AuAlS2 (space group P63/mmc, #194)
functional: r2SCAN
r2SCAN-calculated gap in the absence of spin-orbit effects: 1.97 eV

KAl(NH2)4 (space group C2221, #20)
functional: r2SCAN
r2SCAN-calculated gap in the absence of spin-orbit effects: 3.48 eV

K3NaCu2P2 (space group Pm)
functional: r2SCAN
r2SCAN-calculated gap in the absence of spin-orbit effects: 1.16 eV

Rb7Au3O2 (space group I4/mmm, #139)
functional: r2SCAN
r2SCAN-calculated gap in the absence of spin-orbit effects: 0.45 eV